First-principles data

ZnSb2O6 (P42/mnm), Pr on Zn's site
functional: HSE06 hybrid DFT
remark: 4f levels left out
(+1/0) thermodynamic transition level above the valence band edge: 2.74 eV
(+1/0) thermodynamic transition level below the conduction band edge: 0.03 eV

Fe₃Ni₂ (P4/mmm)
functional: PBEsol+DMFT at 600 K with a fixed double counting
DMFT magnetic-ion character of the band-edge states (lesser of the two edge values, 0 if there is no gap or a broad band defines it): 0.00 %
DMFT lasting moment m averaged over the Fe sites: 2.02 Bohr magnetons

TiV₃O₈ (Cc)
functional: r2SCAN+U
hole effective mass along b: 2.0 m0
m*h,a: 3.2 m0

Ti₂TaN₃ (P6₃/mmc)
functional: r2SCAN meta-GGA
width of the hyperbolic energy window: 0.00 eV
CIE 1976 a,b chroma: 22
perceptual lightness L*: 83
a* value: 0.00
yellowness (b*): 22
minimum plasma frequency over polarization directions: 2.25 eV